Simulation summary

Formula; Symmetry; Functional; Result
AlCu; P63/mmc; DFT (PBE); unit cell volume (Z = 2) 54.86 Å³
AlAs7In6; R3m, no. 160; PBEsol+D3; "unit cell volume (hexagonal axes) 1150 Å³; number of atoms in the cell 42"